Crystal & Symmetry & Theory & Result \\
\hline
SrPt4Sb6 & C2/c & r2SCAN & volume of the unit cell (Z = 4) 1081 Å³ \\
CaPdO3 & R-3 & PBEsol & volume of the unit cell (hexagonal axes) 372.1 Å³; number of formula units Z 6 \\
ScPtPd$_{2}$ & P4/mmm & MACE-MPA-0 (machine-learned potential) & volume of the unit cell 65.35 Å³; number of atoms in the cell 4 \\
Tl3Pb2USe6 & C2/m & r2SCAN+rVV10 & volume of the unit cell (24 atoms) 719.8 Å³; volume per atom 29.99 Å³ \\
HfZr$_{2}$SiO$_{8}$ & Pmm2 & SevenNet-0 (machine-learned potential) & volume of the unit cell (12 atoms) 130.6 Å³ \\
NbOsP & F-43m & HSE12 & volume of the unit cell 198.1 Å³; number of atoms in the cell 12; volume per atom 16.51 Å³ \\
weberite Na$_{2}$NiCrF$_{7}$ & - & PET-OMat-S (machine-learned potential) & volume of the unit cell (44 atoms) 570.0 Å³ \\
rock-salt CdS & Fm-3m & PBEsol & volume of the unit cell (Z = 4) 156.7 Å³ \\